DFT results

Q: What does PBEsol give for CoNi2Hg (P4/mmm)?
A: The elastic stiffness constant C12 is 130.2 GPa, the elastic stiffness constant C13 is 158.3 GPa, the elastic stiffness constant C33 is 182.7 GPa, the elastic stiffness constant C44 is 80.99 GPa, the max. atomic spin moment ms is 1.775 μB and the isotropic Poisson ratio (VRH) is 0.361.

Task: estimate the r2SCAN+SOC result for tetragonal Zr2FePtSb2 (No. 122) (remark: The undoped crystal's own electrons and holes change the coefficient by 10 μV/K or more up to 10¹⁸ per cm³ at 900 K, and the second set's often at heavier doping and lower temperature too. Those values hang on the gap, and on giving electrons and holes the same relaxation time. HSE06 gives these bands a gap of 1.54 eV).
Answer: undoped electrical conductivity over relaxation time at 600 K 0.00018 ×10¹⁸ per Ω m s and undoped electrical conductivity over relaxation time at 900 K 0.015 ×10¹⁸ per Ω m s

Task: estimate the r2SCAN+rVV10 result for monoclinic K2CaUS4 (No. 10).
Answer: U magnetic moment 1.91 μB

Q: What does r2SCAN give for trigonal BaZnSnF6 (No. 143)?
A: The volume is 15.0 A^3/atom.